Sr2Pd8P (space group Amm2) by DFT-r2SCAN => colour CIELAB (L*) 81, colour CIELAB (a*) -2, colour CIELAB (b*) 2, colour CIELAB (C*) 3
L12 TaRh3 (space group Pm-3m), Zr substituting for Ta, 1 in 8 by DFT-r2SCAN => lattice constant a 3.877 Å, mean distance from the doped site to its 12 nearest neighbours 2.777 Å, change in volume per atom 0.602 %
Sr2ZnAs2 (space group Cmc21) by DFT-r2SCAN (remark: signs depend on the cell's orientation) => second-harmonic coefficient (d33) -37.2 pm/V, second-harmonic coefficient (d32) 10.0 pm/V, second-harmonic coefficient (d31) -8.42 pm/V
Ba3Pt4Al4 (space group Cmcm) by DFT-r2SCAN => volume 23.9 Å³/atom
CoCrSe2 (space group Pmm2), (001) facet, terminated by Se over CoCr by r²SCAN+rVV10 => work function 4.86 eV
Ca2Ni3Ge2 (space group Pmma) by DFT-r2SCAN => calculated band gap 0.00 eV
NaLiBe2Sb2 (space group P-3m1) by TASK => hole mass (harmonic mean over directions) 0.307 m_e
MgPtSi (space group Pnma), (101) facet, terminated by Mg2Si over Pt by DFT-r2SCAN => work function 3.84 eV
Dy2ZnS4 (space group Pnma), point defect Zn_S, site 8d at 0.17 0.52 0.25 by r²SCAN with HSE06 band edges (remark: further charges may be stable; 4f levels left out) => transition level above valence band (+4/+2) 1.24 eV, transition level below conduction band (+4/+2) 2.08 eV, transition level above valence band (+2/0) 2.43 eV, transition level below conduction band (+2/0) 0.89 eV, transition level above valence band (0/-1) 3.06 eV, transition level below conduction band (0/-1) 0.26 eV
Ca3Al2N4 (space group C2/c), (110) facet, terminated by Ca over N by DFT-r2SCAN => empty surface states below conduction bottom 0.95 eV, tensile surface stress averaged over directions 1.4 N/m
CaZnUO5 (space group P21/c) by DFT-r2SCAN => volume 13.8 Å³/atom
Ba0.5Sr0.5Sn0.5Ti0.5O3/YLuO3 interface, coherently strained to (001)-oriented Ba0.5Sr0.5Sn0.5Ti0.5O3 by a dielectric-dependent hybrid + SOC => hole barrier from the first layer into the second -0.596 eV, calculated first layer's gap 5.092 eV, calculated second layer's gap 6.364 eV
LiAgBr2 (space group P-4m2) by r²SCAN+rVV10 => field gradient Vzz (Li) 0.025 ×10²¹ V/m², field gradient's asymmetry (Li) 0.00, quadrupole coupling size (Li) 0.025 MHz, highest NQR line (Li) 0.012 MHz, field gradient Vzz (Ag) -1.80 ×10²¹ V/m², field gradient's asymmetry (Ag) 0.00
Tm5Ru2 (space group C2/c) by DFT-r2SCAN => states at the Fermi level per eV per atom of its element (Tm 5d) 0.68, states at the Fermi level per eV per atom of its element (Ru 4d) 0.29
TlAuUS3 (space group Cmcm) by r²SCAN+rVV10 shifted to the HSE06 gap => calculated onset above band gap 0.08 eV, onset of direct absorption at 10 per μm 2.67 eV, direct absorption at 589 nm 1.1 per μm, efficiency of an ideal solar cell 0.5 μm thick by direct absorption 26.4 %
MgS2O6 (space group R3) by rVV10 => lowest optical phonon at the zone centre (negative if imaginary) 115.5 cm⁻¹
WMoS2Se2 (space group Pmc21), sheet, 1 layer by r²SCAN+rVV10 => electron effective mass 0.41 m_e
Sc7Te (space group Cmcm) by DFT-r2SCAN => calculated band gap 0.00 eV
film of ErSb on SiGe(100) by DFT-r2SCAN => interface energy 1.07 J/m²
Ca2MgNi16 (space group R3m) by DFT-r2SCAN (remark: metallic, and in good metals electrons carry most of the heat) => bulk over shear modulus 1.91, longitudinal sound speed 5.85 km/s, transverse sound speed 3.25 km/s, mean sound speed 3.62 km/s, Debye temperature 463 K, minimum lattice thermal conductivity 1.3 W/(m K)
ScV2O6 (space group Cm) by DFT-HSE06 => volume 13.6 Å³/atom
La3Pt7Ag2 (space group R-3m) by DFT-r2SCAN => absorption of a small sphere in water (400 to 700 nm) 15 μm²/μm³, absorption of a small sphere in water (700 to 1350 nm) 4.5 μm²/μm³
AgPCO (space group P21/m) by r²SCAN+D3(BJ) (remark: without LO-TO splitting) => highest zone-center phonon 1962 cm-1
BaHfF6 (space group Cmme), holes by r²SCAN + SOC => Seebeck coefficient at 600 K (doping 1e+18 per cm³) 799 μV/K, Seebeck coefficient at 600 K (doping 1e+19 per cm³) 601 μV/K, Seebeck coefficient at 600 K (doping 1e+20 per cm³) 403 μV/K, Seebeck coefficient at 600 K (doping 1e+21 per cm³) 214 μV/K